Computed values

- Ni₂TiSr (P4/mmm): DFT-r2SCAN g(E_F) 0.68 per eV per atom
- Zn₁₂NbHf₃ (P4/mmm): DFT-r2SCAN g(E_F) 0.53 per eV per atom
- AgPt₃Y₂Si₄ (P4̄m2): DFT-r2SCAN g(E_F) 0.35 per eV per atom
- AgNi₆La₁₂ (Im3̄): DFT-r2SCAN g(E_F) 0.94 per eV per atom
- Ru₅V₂As (Pbam): DFT-r2SCAN g(E_F) 0.37 per eV per atom
- Sn₃Rh₂Ti₃ (P6̄2m): DFT-r2SCAN g(E_F) 0.67 per eV per atom
- Cu₅Ge₂ (Cmcm): DFT-r2SCAN g(E_F) 0.34 per eV per atom
- Y₆C₃Te₂ (C2/m): DFT-r2SCAN g(E_F) 0.30 per eV per atom